Task: estimate the r²SCAN+rVV10 result for mitrofanovite Pt3Te4 (R-3m).
Answer: total magnetic moment 0.00 μB/formula unit